First-principles data

| Compound | Space group | Functional | Result |
|---|---|---|---|
| monoclinic Ca₂CuGa | P2₁/m | PBEsol | cell volume 195.0 Å³; number of atoms in the cell 8 |
| gamma-Ge3N4 | Fd-3m | PBE | cell volume 574.3 Å³; number of formula units Z 8 |
| tetragonal AlF₆Rb₃ | I4/mmm | PET-MAD-S 1.6 (machine-learned potential) | cell volume (20 atoms) 358.0 Å³; volume per atom 17.90 Å³ |
| Nb2Fe3Si | P-3m1 | PBE | cell volume 159.5 Å³; number of atoms in the cell 12; volume per atom 13.29 Å³ |
| tetragonal CdCu₂S₄Si | I-42m | HSE06 | cell volume (16 atoms) 311.0 Å³; volume per atom 19.44 Å³ |
| orthorhombic Ni₃O₅Sr₂ | Immm | PBE+U | cell volume 252.2 Å³; number of atoms in the cell 20 |
| α-cristobalite SiO2 | P41212 | PBE | cell volume 183.4 Å³; number of formula units Z 4 |
| tetragonal KO₆SrZr₂ | P4/mmm | optB88-vdW+U | cell volume 145.9 Å³; number of atoms in the cell 10 |
| orthorhombic AlB₄V₃ | Pmmm | r²SCAN | cell volume 73.76 Å³; number of atoms in the cell 8 |
| B2 cobalt aluminide | - | PBEsol | cell volume 22.49 Å³; number of formula units Z 1; volume per atom 11.24 Å³ |
| BaSr2CaMg4Co4Cd8 | I4/mmm | r²SCAN | cell volume 971.3 Å³; number of formula units Z 2 |
| BaHgF4 | P4/mmm | LDA | cell volume (6 atoms) 96.04 Å³ |